| crystal | space group | functional | remark | result |
|---|---|---|---|---|
| hexagonal Hf6Bi2P | #189 | SCAN+rVV10 | - | unit cell volume 186.3 Å³; number of formula units Z 1 |
| VCo2Si | Fm-3m | PBEsol | - | unit cell volume (Z = 4) 177.3 Å³ |
| trigonal LaInGe | #156 | BEEF-vdW | - | unit cell volume (Z = 1) 84.27 Å³ |
| tetragonal NbMoO4 | #119 | r2SCAN | - | unit cell volume 135.2 Å³; number of formula units Z 2 |
| rhombohedral Hf2InC (hafnium indium carbide) | #166 | PBEsol | - | unit cell volume (hexagonal axes) 206.4 Å³; number of formula units Z 3 |
| rhombohedral Sr2HgBr6 | #148 | rev-vdW-DF2 | - | unit cell volume (hexagonal axes, Z = 3) 917.2 Å³ |
| trigonal ordered TiSe0.5Te1.5 | #156 | PBE+D3(BJ) | - | unit cell volume 149.1 Å³; number of atoms in the cell 6; volume per atom 24.85 Å³ |
| orthorhombic Na4LiAu3O4 | #31 | r2SCANh | - | unit cell volume (Z = 2) 392.4 Å³ |
| galena (PbS) | Fm-3m | PBE | - | unit cell volume (8 atoms) 220.8 Å³ |
| monoclinic MnFe2Co | #12 | SevenNet-0 (machine-learned potential) | doubtful: it relaxed to a cell whose proportions differ from the given one's by over 8% | unit cell volume (16 atoms) 176.2 Å³; volume per atom 11.01 Å³ |
| Pd5Be4Se | I4/mmm | PBEsol | - | unit cell volume 504.4 Å³; number of atoms in the cell 40; volume per atom 12.61 Å³ |
| Zn6S5Se | P31m | Stillinger-Weber (force field) | - | unit cell volume (Z = 1) 245.5 Å³; volume per atom 20.46 Å³ |
| orthorhombic Zr3Pd4P4 | #71 | r2SCAN | - | unit cell volume (22 atoms) 352.0 Å³ |
| rhombohedral ZnSnBi2 | #160 | PET-OMat-S (machine-learned potential) | - | unit cell volume (hexagonal axes) 433.9 Å³; number of formula units Z 3 |
| tetragonal Nb4NiB | #124 | r2SCAN | - | unit cell volume 175.6 Å³; number of formula units Z 2 |
| rhombohedral Li8TaNb7O24 | #146 | r2SCAN | - | unit cell volume (hexagonal axes) 1268 Å³; number of formula units Z 3 |